{"formula": "CoZnCaF6", "sg": "No. 163", "xc": "r2SCAN+U", "EFG Vzz (F) [×10²¹ V/m²]": -6.01, "(Vxx − Vyy)/Vzz at the F site": 0.14}
{"formula": "CuRa2Br6", "sg": "No. 14", "xc": "r2SCAN+U+rVV10", "EFG Vzz (Ra) [×10²¹ V/m²]": 7.99, "(Vxx − Vyy)/Vzz at the Ra site": 0.89, "EFG Vzz (Cu) [×10²¹ V/m²]": -12.2, "(Vxx − Vyy)/Vzz at the Cu site": 0.07, "magnitude of CQ(Cu) [MHz]": 64.8, "highest ν_NQR(Cu) [MHz]": 32.4}
{"formula": "Pd3RhMn4", "sg": "No. 47", "xc": "r²SCAN", "EFG Vzz (Rh) [×10²¹ V/m²]": 3.08, "(Vxx − Vyy)/Vzz at the Rh site": 0.32}
{"formula": "Ag2SbTeSe2", "sg": "No. 36", "xc": "r2SCAN+rVV10", "EFG Vzz (Te) [×10²¹ V/m²]": 39.0, "(Vxx − Vyy)/Vzz at the Te site": 0.96, "EFG Vzz (Se) [×10²¹ V/m²]": 28.6, "(Vxx − Vyy)/Vzz at the Se site": 0.17}
{"formula": "CaRh2GaSi", "sg": "P4/nmm", "xc": "r²SCAN", "EFG Vzz (Ca) [×10²¹ V/m²]": 1.30, "(Vxx − Vyy)/Vzz at the Ca site": 0.00, "magnitude of CQ(Ca) [MHz]": 1.29, "highest ν_NQR(Ca) [MHz]": 0.275, "EFG Vzz (Ga) [×10²¹ V/m²]": -2.01, "(Vxx − Vyy)/Vzz at the Ga site": 0.00}
{"formula": "Ag2ZnSnS4", "sg": "I-42m", "xc": "r²SCAN", "EFG Vzz (Sn) [×10²¹ V/m²]": 2.44, "(Vxx − Vyy)/Vzz at the Sn site": 0.00, "EFG Vzz (S) [×10²¹ V/m²]": 12.0, "(Vxx − Vyy)/Vzz at the S site": 0.66, "magnitude of CQ(S) [MHz]": 20.1, "highest ν_NQR(S) [MHz]": 10.7}
{"formula": "Pd9Mn2V", "sg": "No. 123", "xc": "r²SCAN", "EFG Vzz (V) [×10²¹ V/m²]": -1.21, "(Vxx − Vyy)/Vzz at the V site": 0.00, "magnitude of CQ(V) [MHz]": 1.52, "highest ν_NQR(V) [MHz]": 0.327, "EFG Vzz (Mn) [×10²¹ V/m²]": 0.27, "(Vxx − Vyy)/Vzz at the Mn site": 0.00}
{"formula": "Hf2ScGe2", "sg": "No. 127", "xc": "r²SCAN", "EFG Vzz (Sc) [×10²¹ V/m²]": 0.14, "(Vxx − Vyy)/Vzz at the Sc site": 0.00, "magnitude of CQ(Sc) [MHz]": 0.748, "highest ν_NQR(Sc) [MHz]": 0.160, "EFG Vzz (Hf) [×10²¹ V/m²]": 7.55, "(Vxx − Vyy)/Vzz at the Hf site": 0.34}
{"formula": "AgHfB", "sg": "No. 164", "xc": "r²SCAN", "EFG Vzz (Hf) [×10²¹ V/m²]": 10.4, "(Vxx − Vyy)/Vzz at the Hf site": 0.00, "magnitude of CQ(Hf) [MHz]": 847, "highest ν_NQR(Hf) [MHz]": 181, "EFG Vzz (Ag) [×10²¹ V/m²]": -1.28, "(Vxx − Vyy)/Vzz at the Ag site": 0.00}
{"formula": "Fe4RuAl5", "sg": "P4/mmm", "xc": "r²SCAN", "EFG Vzz (Ru) [×10²¹ V/m²]": 4.70, "(Vxx − Vyy)/Vzz at the Ru site": 0.76, "magnitude of CQ(Ru) [MHz]": 52.3, "highest ν_NQR(Ru) [MHz]": 14.4}
{"formula": "Ti2Hf4C3Sb3", "sg": "No. 15", "xc": "r²SCAN", "EFG Vzz (Ti) [×10²¹ V/m²]": 1.96, "(Vxx − Vyy)/Vzz at the Ti site": 0.22, "magnitude of CQ(Ti) [MHz]": 11.7, "highest ν_NQR(Ti) [MHz]": 2.50}
{"formula": "Hf6GeBi2", "sg": "P-62m", "xc": "r²SCAN", "EFG Vzz (Ge) [×10²¹ V/m²]": -7.54, "(Vxx − Vyy)/Vzz at the Ge site": 0.00, "magnitude of CQ(Ge) [MHz]": 35.7, "highest ν_NQR(Ge) [MHz]": 5.96, "EFG Vzz (Bi) [×10²¹ V/m²]": 3.93, "(Vxx − Vyy)/Vzz at the Bi site": 0.00}
{"formula": "GaNi4Si", "sg": "No. 26", "xc": "r²SCAN", "EFG Vzz (Ga) [×10²¹ V/m²]": 4.60, "(Vxx − Vyy)/Vzz at the Ga site": 0.09, "magnitude of CQ(Ga) [MHz]": 19.0, "highest ν_NQR(Ga) [MHz]": 9.51, "EFG Vzz (Si) [×10²¹ V/m²]": 3.03, "(Vxx − Vyy)/Vzz at the Si site": 0.04}
{"formula": "Pd2Sr2Ba", "sg": "No. 36", "xc": "r2SCAN+rVV10", "EFG Vzz (Ba) [×10²¹ V/m²]": -4.68, "(Vxx − Vyy)/Vzz at the Ba site": 0.85, "magnitude of CQ(Ba) [MHz]": 26.7, "highest ν_NQR(Ba) [MHz]": 14.9}
{"formula": "VYSr2O6", "sg": "No. 12", "xc": "r²SCAN", "EFG Vzz (V) [×10²¹ V/m²]": 0.41, "(Vxx − Vyy)/Vzz at the V site": 0.33, "magnitude of CQ(V) [MHz]": 0.520, "highest ν_NQR(V) [MHz]": 0.110}
{"formula": "Ba2CaAl2Ge2", "sg": "Immm", "xc": "r²SCAN", "EFG Vzz (Ba) [×10²¹ V/m²]": -2.07, "(Vxx − Vyy)/Vzz at the Ba site": 0.41, "magnitude of CQ(Ba) [MHz]": 11.8, "highest ν_NQR(Ba) [MHz]": 6.07, "EFG Vzz (Ca) [×10²¹ V/m²]": -1.14, "(Vxx − Vyy)/Vzz at the Ca site": 0.67}
{"formula": "monoclinic Pb2KBr5", "xc": "r2SCAN+rVV10", "EFG Vzz (K) [×10²¹ V/m²]": 0.80, "(Vxx − Vyy)/Vzz at the K site": 0.41, "magnitude of CQ(K) [MHz]": 1.16, "highest ν_NQR(K) [MHz]": 0.598}
{"formula": "Cu2AuZn", "sg": "Pmm2", "xc": "r²SCAN", "EFG Vzz (Zn) [×10²¹ V/m²]": -1.25, "(Vxx − Vyy)/Vzz at the Zn site": 0.71, "magnitude of CQ(Zn) [MHz]": 3.69, "highest ν_NQR(Zn) [MHz]": 1.02}
{"formula": "Al9Rh3Hf2", "sg": "No. 15", "xc": "r²SCAN", "EFG Vzz (Hf) [×10²¹ V/m²]": -6.17, "(Vxx − Vyy)/Vzz at the Hf site": 0.31, "magnitude of CQ(Hf) [MHz]": 503, "highest ν_NQR(Hf) [MHz]": 107}
{"formula": "PrSi2", "sg": "I41/amd", "xc": "r²SCAN", "EFG Vzz (Si) [×10²¹ V/m²]": -2.71, "(Vxx − Vyy)/Vzz at the Si site": 0.90}
{"formula": "V6FeGa", "sg": "Pm-3", "xc": "r²SCAN", "EFG Vzz (V) [×10²¹ V/m²]": 3.61, "(Vxx − Vyy)/Vzz at the V site": 0.91, "magnitude of CQ(V) [MHz]": 4.54, "highest ν_NQR(V) [MHz]": 0.886, "EFG Vzz (Fe) [×10²¹ V/m²]": 0.00, "EFG Vzz (Ga) [×10²¹ V/m²]": 0.00}
{"formula": "ordered Mg0.25Zn0.75", "sg": "No. 194", "xc": "r²SCAN", "EFG Vzz (Mg) [×10²¹ V/m²]": -0.11, "(Vxx − Vyy)/Vzz at the Mg site": 0.00, "magnitude of CQ(Mg) [MHz]": 0.526, "highest ν_NQR(Mg) [MHz]": 0.158, "EFG Vzz (Zn) [×10²¹ V/m²]": 1.64, "(Vxx − Vyy)/Vzz at the Zn site": 0.57}
{"formula": "SmNiGa", "sg": "Pnma", "xc": "r²SCAN", "EFG Vzz (Ni) [×10²¹ V/m²]": 4.48, "(Vxx − Vyy)/Vzz at the Ni site": 0.33, "magnitude of CQ(Ni) [MHz]": 17.6, "highest ν_NQR(Ni) [MHz]": 8.94, "EFG Vzz (Ga) [×10²¹ V/m²]": 3.72, "(Vxx − Vyy)/Vzz at the Ga site": 0.11}
{"formula": "NbSe2ICl", "sg": "No. 2", "xc": "r2SCAN+rVV10", "EFG Vzz (Nb) [×10²¹ V/m²]": 6.89, "(Vxx − Vyy)/Vzz at the Nb site": 0.52, "magnitude of CQ(Nb) [MHz]": 53.3, "highest ν_NQR(Nb) [MHz]": 8.68, "EFG Vzz (I) [×10²¹ V/m²]": -41.6, "(Vxx − Vyy)/Vzz at the I site": 0.69}